Calculated properties

formula	space group	theory	remark	result
CuHo₂Si₃	Fmmm	r2SCAN	4f moments left out	total spin moment 0.00 μB per formula unit
Be<sub>2</sub>CrF<sub>6</sub>	C2/m	r²SCAN+U	-	magnetic moment 0.00 μB per formula unit
AlO<sub>6</sub>Sc<sub>3</sub>	Ia-3	HSE06	-	net moment per formula unit 0.00 μB
FeMnY	Imma	r2SCAN	-	magnetic moment per formula unit 0.00 μB
Br<sub>2</sub>FeH<sub>4</sub>O<sub>2</sub>	C2/m	HLE16	other calculations of this phase find no net moment	total spin moment per formula unit 4.00 μB
NiAgCu	P3m1	PBEsol	-	magnetic moment per formula unit 0.2 μB
CrO<sub>3</sub>Sr	P4/mmm	r2SCAN	-	magnetic moment 0.00 μB per formula unit
KNb6Te8	P-3	r²SCAN+rVV10	-	net moment per formula unit 0.00 μB
Ga<sub>3</sub>NiZr<sub>2</sub>	P6<sub>3</sub>/mmc	r2SCAN	-	magnetic moment per formula unit 1.72 μB
Ni<sub>4</sub>Pt<sub>3</sub>	R3m	WC	another spin order may be lower	total spin moment 3.57 μB/formula unit
Fe<sub>2</sub>Mn<sub>2</sub>Pt<sub>3</sub>	C2/m	optPBE-vdW	not the ground state	total magnetization per formula unit 13.54 μ_B
F<sub>12</sub>Fe<sub>3</sub>Rb<sub>2</sub>Zn	C2/m	PBE+U	another spin order may be lower	net moment 4.00 μB/formula unit